RbLaSnBr6 [P312], +2% biaxial strain in the (11-20) plane / DFT (r2SCAN) / ΔE vs. the undeformed cell 0.981 meV atom⁻¹ / mean in-plane stress σ<sub>∥</sub> (positive = tensile) 0.191 GPa
Al<sub>2</sub>GeSe [I-42d, no. 122], (001)-plane biaxial strain: +3% / DFT (PBEsol) / ΔE vs. the undeformed cell 11.06 meV atom⁻¹ / mean in-plane stress σ<sub>∥</sub> (positive = tensile) 2.412 GPa
CuC<sub>2</sub>N<sub>3</sub> [Cmcm, no. 63], -2% [001] uniaxial strain / r²SCAN+D3(BJ) / ΔE vs. the undeformed cell 1.145 meV atom⁻¹ / uniaxial normal stress (compression negative) -1.240 GPa
Al<sub>3</sub>NPAs [P3m1, no. 156], -1% [1-100] uniaxial strain / PET-OMAD-S (machine-learned potential) / ΔE vs. the undeformed cell 0.537 meV atom⁻¹ / uniaxial normal stress (compression negative) -0.956 GPa
β-Al2TiO5 [Cmcm], -1.2% uniaxial strain along [010] / DFT (PBEsol) / ΔE vs. the undeformed cell 1.271 meV atom⁻¹ / uniaxial normal stress (compression negative) -3.334 GPa
CuAgHgSnTe4 [I-4], +2.25% biaxial strain in the (001) plane, other dimensions held / DFT (PBEsol) / ΔE vs. the undeformed cell 9.099 meV atom⁻¹ / mean in-plane stress σ<sub>∥</sub> (positive = tensile) 2.223 GPa
SrCO<sub>3</sub> [R3m, no. 160], uniaxially strained by +1.5% along [0001], zero transverse strain / SCAN / ΔE vs. the undeformed cell 0.005 meV atom⁻¹ / uniaxial normal stress (compression negative) 0.786 GPa
Ga<sub>2</sub>BP<sub>3</sub> [Cmc2<sub>1</sub>, no. 36], +0.75% [010] uniaxial strain / MS0 / ΔE vs. the undeformed cell 0.698 meV atom⁻¹ / uniaxial normal stress (compression negative) 1.551 GPa
TaNbCuAl<sub>3</sub> [R3m, no. 160], uniaxially strained by +2% along [1-100], zero transverse strain / DFT (PBEsol) / ΔE vs. the undeformed cell 5.696 meV atom⁻¹ / uniaxial normal stress (compression negative) 6.032 GPa
Na<sub>2</sub>LiRhCl<sub>6</sub> [R3, no. 146], uniaxially strained by +1.6% along [0001], zero transverse strain / DFT (r2SCAN) / ΔE vs. the undeformed cell 0.413 meV atom⁻¹ / uniaxial normal stress (compression negative) 0.349 GPa
KGaSe2 [C2/c], +2.4% biaxial strain in the (001) plane, other dimensions held / PET-OMAD-S (machine-learned potential) / ΔE vs. the undeformed cell 2.845 meV atom⁻¹ / mean in-plane stress σ<sub>∥</sub> (positive = tensile) 0.601 GPa
Y<sub>6</sub>AsBi<sub>3</sub>Sb<sub>2</sub> [C2, no. 5], +3% [100] uniaxial strain / PET-OMAD-S (machine-learned potential) / ΔE vs. the undeformed cell 5.376 meV atom⁻¹ / uniaxial normal stress (compression negative) 2.080 GPa